Calculated properties

* CaMg3GeN4 (Cm), O on N's site, site 2a at 0.73 0 0.33, in equilibrium with the phases into which the crystal would decompose: r2SCAN with HSE06 band edges (remark: further charges may be stable) E_form at the VBM (q = -1) 3.96 eV
* ZnInGeAs3 (Cm, #8), Li replacing Zn, growth conditions giving the lowest defect formation energy: r2SCAN+rVV10 with HSE06 band edges E_form at the VBM (q = 0) 0.68 eV, E_form at the VBM (q = -1) 0.72 eV